## PbSi4C (Imm2, no. 44)
HSE06 results
mean atomic volume: 19 Å3/atom